## Sn$_2$CuIrRhZr$_2$Li (space group P-4m2)
r2SCAN+rVV10 results
Λ at κ$_{cum}$/κ$_L$ = 0.5 (r2SCAN phonon BTE, 300 K): 9.1 nm
Γ$_{4ph}$/Γ$_{total}$ of heat-carrying phonons at room temperature (r2SCAN, BTE): 24.7 %

## Mg2In2Se5 (space group P-3m1)
r2SCAN+rVV10 results
Λ at κ$_{cum}$/κ$_L$ = 0.5 (r2SCAN phonon BTE, 300 K): 31.2 nm
Γ$_{4ph}$/Γ$_{total}$ of heat-carrying phonons at room temperature (r2SCAN, BTE): 14.0 %